Computed values

Ti4CN3 [R-3m, No. 166]; r2SCAN meta-GGA; magnetic moment per atom 0.0 μ_B/atom